DFT results

When Al (fcc, Fm-3m) is measured, the density is 2.71 g/cm³.
Task: estimate the r²SCAN result for Al in Im-3m.
Answer: density 2.769 g/cm³, mean distance to the nearest neighbour 2.760 Å, lattice constant a 3.187 Å and shortest distance from Al to another atom 2.760 Å

Q: What does r²SCAN give for LiAsTe2 in R-3?
A: The density is 4.61 g/cm³, the energy above competing phases is 39 meV/atom and the cohesive energy is 2.66 eV/atom.

Experimentally, Ba2SiSe4 (P21/m) has a density of 4.9 g/cm³ (monoclinic, calculated from X-ray cell).
Q: What does r2SCAN+rVV10 give for Ba2SiSe4 in P21/m?
A: The density is 4.89 g/cm³, the energy above competing phases is -83 meV/atom and the cohesive energy is 4.59 eV/atom.

Task: estimate the r²SCAN result for Ti5SiSb2 in I4/mcm.
Answer: density 6.14 g/cm³, energy above competing phases -35 meV/atom, cohesive energy 4.85 eV/atom and states at Fermi level 0.79 per eV per atom